Calculated properties

We ran PBEsol on Fe2OS (P3m1, trigonal) (remark: not the ground state; doubtful) and found that its conventional cell volume (4 atoms) is 47.14 Å³ and its volume per atom is 11.78 Å³.
When NaMgPO4 (Pna21) is calculated with r2SCAN+rVV10, the unit-cell volume (Z = 4) is 353.4 Å³ and the volume per atom is 12.62 Å³.